Calculations on Cr4O (space group C222) with r²SCAN yield a cell volume V (10 atoms) of 122.6 Å³ and a volume per atom of 12.26 Å³.

Calculations on CaIn2Sb2 (space group P63/mmc) with r²SCAN+rVV10 yield a cell volume V (10 atoms) of 317.2 Å³.